Calculated properties

rutile SnO2 [P42/mnm], started as Pnnm by PET-OMAD-S (machine-learned potential) → energy difference ΔE vs. the rutile-type polymorph 0.000 meV per atom
fluorite-type GeO₂ by GGA-PBEsol → energy difference ΔE vs. the rutile-type polymorph 662.5 meV per atom